CaY$_{2}$InS (calcium yttrium indium sulfide) [No. 123]
functional: WC
unit cell volume (5 atoms): 136.3 Å³

Cd$_{2}$Ge$_{2}$PSb$_{3}$ [No. 5]
functional: PBEsol
unit cell volume (16 atoms): 456.9 Å³

chalcopyrite copper aluminum sulfide
functional: r²SCAN
unit cell volume: 293.8 Å³
number of atoms in the cell: 16

LaSbTe [P4/nmm]
functional: LDA
unit cell volume: 175.9 Å³
number of atoms in the cell: 6

RbTlCuAuI4 [C2]
functional: r2SCAN0
unit cell volume (Z = 2): 640.8 Å³
volume per atom: 40.05 Å³

KAu$_{3}$S$_{2}$ (potassium gold sulfide) [No. 194]
functional: HSEsol
unit cell volume: 392.3 Å³
number of formula units Z: 2

Au-Pt compound Au$_{2}$Pt [No. 71]
functional: HISS
unit cell volume (Z = 2): 99.61 Å³

Hf-Ag-In compound HfAg$_{2}$In [No. 225]
functional: PET-OMAD-S (machine-learned potential)
unit cell volume (Z = 4): 296.9 Å³
volume per atom: 18.56 Å³